First-principles data

r2SCAN+rVV10 predicts that Fm-3m NaF(100) on I4/mmm K2MgH4(001) has a work of separation (WoS) of 0.222 J m⁻², a shortest distance across the interface of 2.48 Å and an interface dipole potential of -0.0724 eV.
r2SCAN+rVV10 predicts that orthorhombic Ti$_6$Ge$_5$ (011) covered by hcp Lu (0001) has a work of separation (WoS) of 2.91 J m⁻², a shortest distance across the interface of 2.67 Å and a work function of the film minus that of the substrate of -0.70 eV.
r2SCAN+rVV10 predicts that cubic PbTe (100) covered by delafossite PtCoO$_2$ (11$\bar{2}$0) (remark: this method failed a lab check: work of separation) has a work of separation (WoS) of 1.29 J m⁻².
r2SCAN+rVV10 predicts that tetragonal NiF$_2$ (101) covered by trigonal SrSb$_2$O$_6$ (11$\bar{2}$0) has a work of separation (WoS) of 1.06 J m⁻², a shortest distance across the interface of 1.98 Å and an interface dipole potential of -0.886 eV.
r2SCAN+rVV10 gives tetragonal AlGaAs$_2$ (112) [zincblende (110)] covered by γ-Bi$_2$MoO$_6$ (100) a work of separation (WoS) of 1.14 J m⁻², a shortest distance across the interface of 1.79 Å and an interface dipole potential of -0.41 eV.
r2SCAN+rVV10 predicts that a Cu (111) coating on InTaO$_4$ (010) (wolframite type) (remark: this method failed a lab check: a work of adhesion's change between two substrates) has an interfacial cleavage energy of 1.34 J m⁻², a min(W$_{sep}$, 2γ_metal) of 1.34 J m⁻² and a Young–Dupré contact angle of 106 °.
r2SCAN+rVV10 gives Pm-3m RuAl(110) on I-42d CuGaTe2(110) (remark: this method failed a lab check: work of separation) a work of separation (WoS) of 2.16 J m⁻².
r2SCAN+rVV10 predicts that cubic MgS (100) covered by tetragonal Ta$_2$Ni (211) (remark: this method failed a lab check: work of separation) has a work of separation (WoS) of 1.58 J m⁻².
r2SCAN+rVV10 gives CsCl-type TlCl (100) covered by orthorhombic BaTiO$_3$ (010) a work of separation (WoS) of 0.24 J m⁻², a shortest distance across the interface of 2.80 Å and an interface dipole potential of 0.03 eV.
r2SCAN+rVV10 gives monoclinic Nb$_2$O$_5$ (100) covered by α-B$_6$O (0001) a work of separation (WoS) of 2.84 J m⁻², a shortest distance across the interface of 1.41 Å and an interface dipole potential of -0.09 eV.
r2SCAN+rVV10 predicts that P21/c LaVO4(010) on Fd-3m Ge(110) has a work of separation (WoS) of 0.812 J m⁻², a shortest distance across the interface of 1.98 Å and an interface dipole potential of -1.26 eV.
r2SCAN+rVV10 gives cubic LaTe (100) covered by tetragonal Nb$_3$B$_2$ (100) a work of separation (WoS) of 2.32 J m⁻², a shortest distance across the interface of 2.76 Å and a work function of the film minus that of the substrate of 0.730 eV.